[PBE] Sn3Ti5Li (P-62m): volume of the unit cell (Z = 2) = 330.3 Å³, volume per atom = 18.35 Å³
[PET-OMAD-S (machine-learned potential)] Ta6Zr (R-3): volume of the conventional unit cell (hexagonal axes) = 380.6 Å³, number of formula units Z = 3